Computed values

Q: What does r2SCAN give for hexagonal Hf5ZnSb3 (P63/mcm)?
A: The highest phonon frequency ω_max is 219 cm^-1, the average phonon frequency is 132 cm^-1, the ΘD from the first moment of the phonon DOS is 254 K, the largest gap in the vibrational density of states (VDOS) is 0 cm^-1, the zero-point vibrational energy is 24.6 meV atom⁻¹ and the heat capacity per unit mass at constant volume and 298 K is 0.163 J/g·K.

Task: estimate the HSE06 result for tetragonal MgAg2SiSe4 (I-42m) (ε_[001] = -3%, uniaxial).
Answer: softest optical mode frequency at q = 0 (negative if unstable) 42.07 cm^-1

Q: What does r2SCAN with HSE06 band edges give for V_S in arsenopyrite-type RuSbS (in the growth environment that most promotes this defect)?
A: The ΔEf(q = -1) with the Fermi energy at the VBM is 3.49 eV and the ΔEf(q = -2) with the Fermi energy at the VBM is 4.38 eV.

Task: estimate the r2SCAN result for Cs2BeO2 (P21/c).
Answer: bandgap (r2SCAN, SOC not included) 3.34 eV

Task: estimate the r2SCAN result for CsCl-type NpAs (Pm-3m).
Answer: magnetic moment per atom 2.0 Bohr magnetons per atom

Task: estimate the r2SCAN+rVV10 result for BaLa2PtTe5 (P4/mbm).
Answer: minimum platinum–tellurium bond distance d_min 2.59 Å, minimum lanthanum–tellurium bond distance d_min 3.20 Å and minimum barium–tellurium bond distance d_min 3.81 Å

Task: estimate the HSE06 + spin-orbit coupling result for GaP0.375Sb0.625/In0.9375Ga0.0625As0.875P0.125 on In0.625Ga0.375As(001).
Answer: conduction band step from GaP0.375Sb0.625 to In0.9375Ga0.0625As0.875P0.125 -0.779 eV, valence band step from In0.9375Ga0.0625As0.875P0.125 to GaP0.375Sb0.625 0.349 eV, calculated energy gap of GaP0.375Sb0.625 0.893 eV and calculated energy gap of In0.9375Ga0.0625As0.875P0.125 0.463 eV

Task: estimate the r2SCAN result for monoclinic Na2AcYS4 (P2/m) (P = 3 GPa).
Answer: softest optical mode frequency at q = 0 (negative if unstable) 61.62 cm^-1